crystal  space group  system  functional  Ir isomer shift relative to Ir metal [mm/s]
Y3IrAl3GeSi  P-6  193Ir Mössbauer spectrum  r2SCAN meta-GGA  0.75
IrBiCa$_2$O$_6$  P2$_1$/c  Mössbauer signal from 193Ir nuclei  r2SCAN meta-GGA  -0.33
GeIrTe  P21/c  193Ir Mössbauer spectrum  r2SCAN meta-GGA  -0.53
IrLaAs$_2$  Cmcm  Mössbauer signal from 193Ir nuclei  r2SCAN meta-GGA  -0.03
La2Ir2Te  P63/mmc  193Ir Mössbauer spectrum  r2SCAN+rVV10  2.25
AuIrLa$_4$  P2$_1$/m  Mössbauer signal from 193Ir nuclei  r2SCAN meta-GGA  2.90
Rh2IrTe6  C2/m  193Ir Mössbauer spectrum  r2SCAN meta-GGA  -0.71